Simulation summary

1. RbCd4P2Sb (space group R-3m): mBEEF unit cell volume (hexagonal axes, 24 atoms) 665.2 Å³
2. Li2H2SO5 (space group P21): PBE+D3(BJ) unit cell volume (Z = 2) 202.1 Å³, volume per atom 10.10 Å³
3. Sr2ZnCd3Al2Si2 (space group C2): r²SCAN unit cell volume (20 atoms) 446.5 Å³
4. In2SnS (space group I-42d): PBEsol unit cell volume 488.7 Å³, number of formula units Z 4
5. CoRe2O8 (space group P-3m1): r2SCAN+U unit cell volume (11 atoms) 179.4 Å³, volume per atom 16.31 Å³
6. TiNbMoZn (space group P4mm): SevenNet-l3i5 (machine-learned potential) unit cell volume (4 atoms) 65.17 Å³
7. Ta8Nb3 (space group C2/m): CHGNet 0.3.0 (machine-learned potential) unit cell volume 405.0 Å³, number of atoms in the cell 22, volume per atom 18.41 Å³
8. Ru4CoSiP2 (space group Pbam): PBE unit cell volume (Z = 2) 209.1 Å³
9. PtNi3Si4 (space group Amm2): PBEsol unit cell volume (16 atoms) 193.4 Å³
10. Cs5ScTe8 (space group I-4): r2SCAN+rVV10 unit cell volume (Z = 2) 1338 Å³
11. CaMgCd (space group Amm2): r²SCAN unit cell volume (24 atoms) 625.4 Å³
12. ScTe (scandium monotelluride) (space group P63/mmc): r2SCAN+rVV10 unit cell volume (8 atoms) 200.6 Å³, volume per atom 25.07 Å³